Computed values

KAgCd3S4 [Cm] was studied in r²SCAN, where its net magnetic moment equals 0.00 μB per formula unit.

Dy1 In1 S3 [R32] was studied in r2SCAN+rVV10 (remark: 4f moments left out), where its total spin moment equals 0.00 μB/formula unit.